Calculated properties

Q: What does DFT-PBEsol give for orthorhombic strontium palladium germanide (SrPd5Ge2) in No. 71 (under biaxial strain of +3.6% in the (001) plane, other dimensions fixed)?
A: The density of states within about 0.2 eV of the Fermi level is 0.443 states/eV per atom, the energy relative to the unstrained cell is 35.53 meV/atom and the mean in-plane stress, positive in tension is 8.371 GPa.

Task: estimate the DFT-PBEsol result for the (001) surface of Cr2ZrS4 in C2/m (5.4 Å film).
Answer: density of states within about 0.2 eV of the Fermi level 0.543 states/eV per atom, spin polarisation near the Fermi level 16.46 % and largest spin moment on one atom 1.585 μB

Q: What does r2SCAN+rVV10 give for tetragonal PdAuIn intermetallic in No. 107 (under uniaxial strain of -1.5% in the [001] direction)?
A: The density of states within about 0.2 eV of the Fermi level is 0.340 states/eV per atom and the mean Fermi velocity is 10.98 10⁵ m/s.

Q: What does r2SCAN+rVV10 give for tetragonal ordered In0.5Ga0.5Te in No. 123 (under 1.5 GPa) (remark: doubtful)?
A: The density of states within about 0.2 eV of the Fermi level is 0.421 states/eV per atom and the mean Fermi velocity is 8.237 10⁵ m/s.

Q: What does DFT-PBEsol give for cubic Nb2CrMn intermetallic in No. 225 (under uniaxial strain of -1% in the [001] direction)?
A: The density of states within about 0.2 eV of the Fermi level is 0.793 states/eV per atom, the mean Fermi velocity is 4.018 10⁵ m/s, the energy relative to the unstrained cell is 1.590 meV/atom and the uniaxial stress, positive in tension is -3.660 GPa.

Q: What does DFT (r2SCAN) give for orthorhombic BaEuAg2Cu2Ge4 in No. 21?
A: The density of states within about 0.2 eV of the Fermi level is 0.547 states/eV per atom, the spin polarisation near the Fermi level is 39.48 %, the shear modulus (Hill average) is 39.05 GPa, the Young's modulus (Hill average) is 99.67 GPa, the largest spin moment on one atom is 6.830 μB and the Poisson's ratio (Hill average) is 0.276.

Task: estimate the SOGGA result for HfZr2CoNi2Al3 in Amm2.
Answer: density of states within about 0.2 eV of the Fermi level 0.697 states/eV per atom

Task: estimate the DFT (r2SCAN) result for UCuC2 in P4/nmm.
Answer: density of states within about 0.2 eV of the Fermi level 0.559 states/eV per atom, spin polarisation near the Fermi level 48.72 % and largest spin moment on one atom 1.010 μB